Calculations on Rb3SBr (space group Pnma) with r2SCAN+rVV10 yield a mean atoms-in-molecules (AIM) basin volume for Rb of 30.8 Å3, a mean atoms-in-molecules (AIM) basin volume for S of 46.1 Å3 and a mean atoms-in-molecules (AIM) basin volume for Br of 48.4 Å3.
Calculations on AgScV2O7 (space group C2) with r²SCAN yield a m$_h$* at 23° from [101] of 1.9 m_0, a m*$_h$,b of 4.1 m_0 and a m$_h$* along [10$\bar{1}$] of 5.3 m_0.
Calculations on BaGe$_2$Br$_6$ (space group C2/m, #12) with r2SCAN+rVV10 yield a m*$_h$,b of 0.13 m_0, a hole effective mass at 3° from the normal to the ab plane of 41 m_0 and a hole effective mass m$_h$* at 3° from [100] of 46 m_0.
With r²SCAN, we obtain for MgAu3Ga (space group Pmmn) a real part of the relative permittivity at 633 nm of -11 and an absorptive part ε$_2$ of the complex permittivity for 633 nm light of 17.
Calculations on layered LiMoO$_2$ (space group R$\bar{3}$m, #166) (4 GPa) with GGA-PBEsol yield a wavenumber of the lowest-lying optical phonon at the Brillouin zone centre (negative if imaginary) of 283.0 cm-1.
With r²SCAN, we obtain for AlMg on amorphous ZrO2 (remark: a learned potential made the glass) a work function of the metal surface exposed by separating the interface of 3.705 eV and an unrelaxed W$_{sep}$ of 2.053 J m⁻².
With r2SCAN+rVV10, we obtain for Na$_3$AmSb$_2$ (space group P$\bar{3}$m1, #164) a closest Na–Sb contact distance of 3.01 Å, a d$_{NN}$(Na–Na) of 3.18 Å and a closest Am–Sb contact distance of 3.33 Å.
Calculations on SrLaCuTe$_2$Se (space group Cmcm, #63) with r2SCAN+rVV10 (remark: without LO-TO splitting) yield a highest Γ-point phonon frequency of 177 cm-1.